[r2SCAN's bands fitted to HSE06's (without spin-orbit coupling)] hexagonal antiperovskite Ba₃BiN, temperature: 600, bands: hse06, carriers: holes, doping: 19: HSE06 energy gap Eg of the underlying band structure = 1.47 eV